DFT results

Crystal & Space group & Method & Remark & Result \\
\hline
FePd & C2/m & r²SCAN & - & magnetic moment 3.4 μB/formula unit \\
KLaS2 & R-3m & r2SCAN+rVV10 & - & net moment per formula unit 0.00 μB \\
Cu₁₆Nb₁₂O₄₈Ta₃W & Cm & r²SCAN & the magnetic order is undecided & net moment per formula unit 1.00 μB \\
AuFePt₆ & P4/mmm & r²SCAN & - & total magnetic moment per formula unit 5.16 μB \\
stannite Ag₂CdS₄Sn & - & r2SCAN+rVV10 & - & net magnetic moment 0.00 μB/formula unit \\
Na4Ca4La2O9 & Cmmm & r²SCAN & - & magnetic moment per formula unit 0.00 μB \\
Sn₄Ti₅ & P6₃/mcm & r²SCAN & - & magnetic moment per formula unit 0.87 μB \\
LaCeNi2Bi2 & P-4m2 & PBEsol+SOC & another spin order may be lower & magnetic moment 0.77 μB per formula unit \\
Cu₂S₄Ta & I4̄2m & r2SCAN+D4 & the magnetic order is undecided & total spin moment per formula unit 0.00 μB \\
Li₃O₄Ta & P2/c & PBE & - & total magnetic moment 0.00 μB per formula unit \\
CoF₃O₂Rb₄ & P4/nmm & r²SCAN & - & magnetic moment per formula unit 0.00 μB \\
Cs2HfO3 & P63/mcm & HSE06 & - & net moment 0.00 μB/formula unit \\
LiSi8 & P-43m & r²SCAN & - & total spin moment per formula unit 0.00 μB \\
Ag₂CaSe₂ & P3̄m1 & r2SCAN+rVV10 & - & magnetic moment 0.00 μB/formula unit \\
Mn3PtS8 & R-3m & LDA & other calculations of this phase find no net moment & total moment μ_tot 8.94 μB per formula unit \\
La₂S₂Se & P3̄m1 & r²SCAN & - & total spin moment per formula unit 0.00 μB \\
RuTi₂Zr & P4/mmm & r²SCAN & - & net moment per formula unit 0.00 μB \\
Co₂Ga₃Mn & P4/mmm & MS-B86bl & other calculations of this phase find no net moment & magnetic moment 2.62 μB per formula unit \\
Heusler Co₂GaTi & - & PBEsol & - & total magnetic moment per formula unit 0.99 μB \\
Cl₈H₂HfK & P1̄ & r2SCAN+rVV10 & - & total magnetic moment 1.00 μB/formula unit \\
LaPdBi & P4/nmm & r2SCAN+rVV10 & - & magnetic moment per formula unit 0.00 μB \\
CrFe₄O₁₂Ra₃ & C2 & r2SCAN+U & - & total magnetization per formula unit 0.00 Bohr magnetons \\
NpP & P6̄m2 & HSE06 & another spin order may be lower & total spin moment 4.00 μB per formula unit \\
TiMnIrRu & P-43m & PBEsol & another spin order may be lower & net magnetic moment 3.98 μB per formula unit \\